{"formula": "orthorhombic Y₂AuSn₃", "sg": "Fmmm, no. 69", "xc": "r2SCAN", "Drude plasma frequency [eV]": 3.29, "√⟨v_F²⟩ [×10⁵ m/s]": 5.07, "resistivity–mean free path product (ρλ) [×10⁻¹⁶ Ω m²]": 25.6, "lowest plasma frequency ωp [eV]": 2.54, "ħω_p (max) [eV]": 4.32, "electrical resistivity times electron mean free path (ρ·λ) for transport along the best axis [×10⁻¹⁶ Ω m²]": 16.7}
{"formula": "tetragonal Sc₂NiPt", "sg": "P4/mmm, no. 123", "xc": "r2SCAN", "Drude plasma frequency [eV]": 6.41, "√⟨v_F²⟩ [×10⁵ m/s]": 6.53, "resistivity–mean free path product (ρλ) [×10⁻¹⁶ Ω m²]": 7.95, "lowest plasma frequency ωp [eV]": 6.26, "ħω_p (max) [eV]": 6.70, "electrical resistivity times electron mean free path (ρ·λ) for transport along the best axis [×10⁻¹⁶ Ω m²]": 7.58}
{"formula": "monoclinic Sc₄Ag", "sg": "C2/m, no. 12", "xc": "r2SCAN", "Drude plasma frequency [eV]": 2.60, "√⟨v_F²⟩ [×10⁵ m/s]": 2.38, "resistivity–mean free path product (ρλ) [×10⁻¹⁶ Ω m²]": 18.6, "lowest plasma frequency ωp [eV]": 2.19, "ħω_p (max) [eV]": 3.12, "electrical resistivity times electron mean free path (ρ·λ) for transport along the best axis [×10⁻¹⁶ Ω m²]": 13.5}
{"formula": "monoclinic Ce₆CO₅", "sg": "C2/m, no. 12", "xc": "r2SCAN", "Drude plasma frequency [eV]": 3.05, "√⟨v_F²⟩ [×10⁵ m/s]": 2.45, "resistivity–mean free path product (ρλ) [×10⁻¹⁶ Ω m²]": 15.8, "lowest plasma frequency ωp [eV]": 2.72, "ħω_p (max) [eV]": 3.23, "electrical resistivity times electron mean free path (ρ·λ) for transport along the best axis [×10⁻¹⁶ Ω m²]": 13.7}
{"formula": "rhombohedral Fe₄Ru₈GaSi₃", "sg": "R3̄m, no. 166", "xc": "r2SCAN", "Drude plasma frequency [eV]": 3.64, "√⟨v_F²⟩ [×10⁵ m/s]": 3.12, "resistivity–mean free path product (ρλ) [×10⁻¹⁶ Ω m²]": 13.4, "lowest plasma frequency ωp [eV]": 3.44, "ħω_p (max) [eV]": 3.73, "electrical resistivity times electron mean free path (ρ·λ) for transport along the best axis [×10⁻¹⁶ Ω m²]": 12.5}
{"formula": "tetragonal Sc₄RuCu", "sg": "P4/mmm, no. 123", "xc": "r2SCAN", "Drude plasma frequency [eV]": 2.87, "√⟨v_F²⟩ [×10⁵ m/s]": 3.38, "resistivity–mean free path product (ρλ) [×10⁻¹⁶ Ω m²]": 21.1, "lowest plasma frequency ωp [eV]": 2.75, "ħω_p (max) [eV]": 3.10, "electrical resistivity times electron mean free path (ρ·λ) for transport along the best axis [×10⁻¹⁶ Ω m²]": 17.0}
{"formula": "orthorhombic Ag₂Nb₃TeSe₆", "sg": "Amm2, no. 38", "xc": "r2SCAN", "Drude plasma frequency [eV]": 1.77, "√⟨v_F²⟩ [×10⁵ m/s]": 2.77, "resistivity–mean free path product (ρλ) [×10⁻¹⁶ Ω m²]": 44.8, "lowest plasma frequency ωp [eV]": 1.21, "ħω_p (max) [eV]": 2.02, "electrical resistivity times electron mean free path (ρ·λ) for transport along the best axis [×10⁻¹⁶ Ω m²]": 35.2}
{"formula": "orthorhombic ordered Mg₂.₅Zn₂.₅Pd", "sg": "Immm, no. 71", "xc": "r2SCAN", "Drude plasma frequency [eV]": 5.87, "√⟨v_F²⟩ [×10⁵ m/s]": 9.31, "resistivity–mean free path product (ρλ) [×10⁻¹⁶ Ω m²]": 14.0, "lowest plasma frequency ωp [eV]": 5.25, "ħω_p (max) [eV]": 6.73, "electrical resistivity times electron mean free path (ρ·λ) for transport along the best axis [×10⁻¹⁶ Ω m²]": 11.0}
{"formula": "MnAl2Ge", "sg": "Cmcm", "xc": "r2SCAN", "Drude plasma frequency [eV]": 2.44, "√⟨v_F²⟩ [×10⁵ m/s]": 5.00, "resistivity–mean free path product (ρλ) [×10⁻¹⁶ Ω m²]": 42.4, "lowest plasma frequency ωp [eV]": 1.88, "ħω_p (max) [eV]": 2.86, "electrical resistivity times electron mean free path (ρ·λ) for transport along the best axis [×10⁻¹⁶ Ω m²]": 30.6}
{"formula": "orthorhombic BaYSi₂", "sg": "Cmcm, no. 63", "xc": "r2SCAN", "Drude plasma frequency [eV]": 1.38, "√⟨v_F²⟩ [×10⁵ m/s]": 4.14, "resistivity–mean free path product (ρλ) [×10⁻¹⁶ Ω m²]": 114, "lowest plasma frequency ωp [eV]": 1.25, "ħω_p (max) [eV]": 1.53, "electrical resistivity times electron mean free path (ρ·λ) for transport along the best axis [×10⁻¹⁶ Ω m²]": 99.8}
{"formula": "tetragonal LaRh₂SnGe", "sg": "P4/nmm, no. 129", "xc": "r2SCAN", "Drude plasma frequency [eV]": 4.16, "√⟨v_F²⟩ [×10⁵ m/s]": 4.78, "resistivity–mean free path product (ρλ) [×10⁻¹⁶ Ω m²]": 14.4, "lowest plasma frequency ωp [eV]": 3.08, "ħω_p (max) [eV]": 4.60, "electrical resistivity times electron mean free path (ρ·λ) for transport along the best axis [×10⁻¹⁶ Ω m²]": 11.7}
{"formula": "orthorhombic LaRuSn", "sg": "Pnma, no. 62", "xc": "r2SCAN", "Drude plasma frequency [eV]": 2.58, "√⟨v_F²⟩ [×10⁵ m/s]": 3.11, "resistivity–mean free path product (ρλ) [×10⁻¹⁶ Ω m²]": 24.6, "lowest plasma frequency ωp [eV]": 2.16, "ħω_p (max) [eV]": 3.10, "electrical resistivity times electron mean free path (ρ·λ) for transport along the best axis [×10⁻¹⁶ Ω m²]": 17.6}
{"formula": "cubic NiIr₂Te₄", "sg": "Fd3̄m, no. 227", "xc": "r2SCAN", "Drude plasma frequency [eV]": 1.70, "√⟨v_F²⟩ [×10⁵ m/s]": 3.05, "resistivity–mean free path product (ρλ) [×10⁻¹⁶ Ω m²]": 60.1}
{"formula": "orthorhombic Ca₆AuBi₅", "sg": "Cmmm, no. 65", "xc": "r²SCAN+rVV10", "Drude plasma frequency [eV]": 4.77, "√⟨v_F²⟩ [×10⁵ m/s]": 7.98, "resistivity–mean free path product (ρλ) [×10⁻¹⁶ Ω m²]": 18.6, "lowest plasma frequency ωp [eV]": 4.16, "ħω_p (max) [eV]": 5.64, "electrical resistivity times electron mean free path (ρ·λ) for transport along the best axis [×10⁻¹⁶ Ω m²]": 15.2}
{"formula": "orthorhombic Zr₆ZnIn₅", "sg": "Cmmm, no. 65", "xc": "r2SCAN", "Drude plasma frequency [eV]": 4.40, "√⟨v_F²⟩ [×10⁵ m/s]": 4.93, "resistivity–mean free path product (ρλ) [×10⁻¹⁶ Ω m²]": 13.2, "lowest plasma frequency ωp [eV]": 3.24, "ħω_p (max) [eV]": 4.91, "electrical resistivity times electron mean free path (ρ·λ) for transport along the best axis [×10⁻¹⁶ Ω m²]": 11.0}
{"formula": "monoclinic Ni₃PdPt", "sg": "C2/m, no. 12", "xc": "r2SCAN", "Drude plasma frequency [eV]": 5.00, "√⟨v_F²⟩ [×10⁵ m/s]": 3.66, "resistivity–mean free path product (ρλ) [×10⁻¹⁶ Ω m²]": 9.69, "lowest plasma frequency ωp [eV]": 4.23, "ħω_p (max) [eV]": 5.99, "electrical resistivity times electron mean free path (ρ·λ) for transport along the best axis [×10⁻¹⁶ Ω m²]": 6.65}